DFT results

In2AlGaS4 [C2]; PBEsol; static dielectric constant 22.4
Sr2NiIr3Ga4 [P-4m2]; r2SCAN; interband ε2 (0.5 eV) 64; interband ε2 (0.75 eV) 49; interband ε2 (1 eV) 43; interband ε2 (1.25 eV) 32; interband ε2 (1.5 eV) 27; interband ε2 (2 eV) 20
CuBa2O2I [P2_1/m]; r²SCAN+rVV10; hole mass (along b) 6.9 m_e; hole mass (at 7° from the normal to the ab plane) 35 m_e
Ca5MgTe6 [C2/m], Nd on Ca's site, site 4g at 0 0.33 0; r²SCAN+rVV10 with HSE06 band edges; zero phonon line (hole capture at charge 0) 2.16 eV; relaxation energy (hole capture at charge 0) 0.21 eV; emission peak if radiative (hole capture at charge 0) 1.96 eV; emission width at 300 K (hole capture at charge 0) 0.24 eV
beta-silver tetraiodomercurate, valence-band holes; r²SCAN with spin–orbit coupling; Seebeck coefficient at 600 K (doping 1e+18 per cm³) 621 μV/K; Seebeck coefficient at 600 K (doping 1e+19 per cm³) 423 μV/K; Seebeck coefficient at 600 K (doping 1e+20 per cm³) 234 μV/K; Seebeck coefficient at 600 K (doping 1e+21 per cm³) 85 μV/K
ordered Mg0.75Cd0.25Te [P-4m2], Te_Cd defect; r²SCAN+rVV10 with HSE06 band edges; zero phonon line (hole capture at charge -1) 1.71 eV; relaxation energy (hole capture at charge -1) 0.89 eV; mean phonon energy (hole capture at charge -1) 11 meV; lower bound on the Huang Rhys factor (hole capture at charge -1) 83.6; classical barrier to nonradiative capture (hole capture at charge -1) 0.19 eV; emission peak if radiative (hole capture at charge -1) 0.81 eV
CuKS [Pnma], conduction electrons; r²SCAN with spin–orbit coupling; highest power factor over relaxation time (with a coefficient of at least 100 microvolt per K, 600 K) 14 ×10¹⁰ W/(m K² s)
Ba2SrCaS4 [P2/m]; r²SCAN+rVV10 shifted to the HSE06 gap; refractive index at 589 nm (along b) 2.21; refractive index at 589 nm (along a) 2.21; refractive index at 589 nm (perpendicular to the ab plane) 2.22